formula	symmetry	method	remark	result
Mn1 Ni1 Te3	P3m1	r2SCAN+rVV10	-	conventional cell volume (80 atoms) 1837 Å³
Na2AlH5	P4/mmm	HSE06	-	conventional cell volume 97.22 Å³; number of atoms in the cell 8
Al4 P3 Sb1	Amm2	GFN1-xTB (tight binding)	-	conventional cell volume (16 atoms) 353.2 Å³
Se2 Sn1 Zn1	Imma	rev-vdW-DF2	-	conventional cell volume 429.6 Å³; number of formula units Z 4
InAl2Te3	C2/m	PET-OMat-S+D3(BJ) (machine-learned potential)	-	conventional cell volume (24 atoms) 762.5 Å³
Fe1 Hf1 Li1 O6 Sn1	R3	HSE06	not the ground state	conventional cell volume (hexagonal axes) 336.8 Å³; number of atoms in the cell 30
Pb4 Se5 Sn1	I4/mmm	LDA	-	conventional cell volume (20 atoms) 556.4 Å³
oP10-FeB4	-	r²SCAN	-	conventional cell volume (10 atoms) 71.10 Å³
Co6 Mn5 Ru1	Cmmm	r²SCAN	-	conventional cell volume 285.1 Å³; number of atoms in the cell 24
hexagonal antiperovskite LiBa3N	-	optB88-vdW	-	conventional cell volume (Z = 2) 378.7 Å³
C2H5O3Re	P2_1/c	HSE06+D3	-	conventional cell volume (44 atoms) 496.1 Å³
FeCo8Se8	Fm-3m	PET-OMat-S (machine-learned potential)	-	conventional cell volume 1101 Å³; number of formula units Z 4; volume per atom 16.19 Å³
Cd5 Hg1 Se5 Te1	P3m1	LDA	-	conventional cell volume 343.5 Å³; number of atoms in the cell 12; volume per atom 28.62 Å³
C1 Ge3 Si4 Sn2	Cm	PBEsol	-	conventional cell volume 419.2 Å³; number of formula units Z 2
beta-CuCNS	R3m	HSE06	-	conventional cell volume (hexagonal axes, 12 atoms) 216.3 Å³; volume per atom 18.02 Å³
Br6 Tl2 Zr1	C2/m	PET-OMat-S (machine-learned potential)	-	conventional cell volume 660.2 Å³; number of atoms in the cell 18
BaCu2O2	I41/amd	rigid-ion Morse (force field)	doubtful: it relaxed to a cell whose proportions differ from the given one's by over 8%	conventional cell volume 321.0 Å³; number of atoms in the cell 20; volume per atom 16.05 Å³
scheelite-type CaMoO4	I41/a	PBEsol	-	conventional cell volume 305.9 Å³; number of formula units Z 4
URe3O12	Im-3m	r²SCAN	-	conventional cell volume (Z = 2) 463.4 Å³
Cs3 F4 Li1	Pm-3m	PBE	-	conventional cell volume (8 atoms) 204.8 Å³
C1 Hf1 Mg1 Nb1	P2/m	HSE06	-	conventional cell volume (Z = 2) 135.3 Å³
BaRu2B2	Fddd	r²SCAN	-	conventional cell volume 639.2 Å³; number of atoms in the cell 40
Zn4InGaO7	P63/mmc	MACE-MPA-0 (machine-learned potential)	-	conventional cell volume (26 atoms) 321.1 Å³
B2 HfRu	Pm-3m	HSE06	-	conventional cell volume (Z = 1) 33.68 Å³